DFT (r2SCAN) run on ZnTi6N4 (P63/mmc) (remark: the magnetic order is undecided) finished: total magnetization per formula unit = 0.51 μB
DFT (r2SCAN) run on lithium tungstate (Fd-3m) finished: total magnetization per formula unit = 0.00 μB
DFT (r2SCAN) run on barium dimolybdate (Pa-3) finished: total magnetization per formula unit = 0.00 μB
rVV10 run on CdI2-type vanadium(II) bromide (remark: not the ground state) finished: total magnetization per formula unit = 3.0 μB